Calculated properties

r2SCAN+rVV10 predicts that a (20-21)-oriented Dy surface in P6<sub>3</sub>/mmc has a work function φ of 3.36 eV. Experimentally, Dy (A3 (hcp), P63/mmc) has a work function of 3.09 eV (thermionic).

r2SCAN+rVV10 gives a (110)-oriented Hf<sub>2</sub>TiNi surface in P4/mmm (slab thickness = 11.0 Å) a work function φ of 3.98 eV.

r²SCAN gives a (0001)-oriented hexagonal Pt<sub>2</sub>Si surface (outermost layer Pt<sub>3</sub>Si, subsurface Pt<sub>3</sub>Si<sub>2</sub>) a work function φ of 5.18 eV. As measured, Pt2Si (I4/mmm) has a work function of 5.6 eV (approximate mid-value of reported values).

HISS gives a (010)-oriented Ba<sub>2</sub>CaTaO<sub>6</sub> surface in C2/m (slab thickness = 5.9 Å) a work function φ of 6.31 eV.